DFT results

Crystal & Space group & Theory & Remark & Result \\
\hline
Ca$_{5}$BC$_{4}$Cl$_{3}$ & Cmcm & r2SCAN with spin–orbit coupling & - & E$_{g}$ (r2SCAN+SOC) 0.93 eV \\
P63mc CdSe(0001)B on F-43m GaSb(111)A & - & r2SCAN+rVV10 & - & work of separation 1.23 J m⁻²; minimum interfacial distance 2.52 Å; potential step due to the interface dipole -0.12 eV \\
KCu$_{3}$Se$_{2}$ & C2/m & r2SCAN with spin–orbit coupling & The undoped crystal's own electrons and holes change the coefficient by 10 μV/K or more up to 10¹⁹ per cm³ at 600 K and up to 10²⁰ at 900 K, and the second set's often at heavier doping and lower temperature too. Those values, of which some even have their sign reversed, hang on the gap, and on giving electrons and holes the same relaxation time. r2SCAN usually makes a gap too narrow. HSE06 gives these bands a gap of 1.02 eV & Seebeck coefficient S of the undoped material at room temperature along the principal axis of lowest conductivity -560 μV K⁻¹; Seebeck coefficient S of the undoped material at 600 K along the principal axis of lowest conductivity -263 μV K⁻¹; Seebeck coefficient S of the undoped material at 900 K along the principal axis of lowest conductivity -168 μV K⁻¹ \\
melt-quenched amorphous (SiO$_{2}$)$_{0.71}$(P$_{2}$O$_{5}$)$_{0.148}$(Al$_{2}$O$_{3}$)$_{0.142}$ & - & r2SCAN+rVV10 & a learned potential made the glass & mean Born charge of Al 2.70 e; mean Born charge of O -1.57 e; mean Born charge of P 3.47 e; mean Born charge of Si 3.19 e \\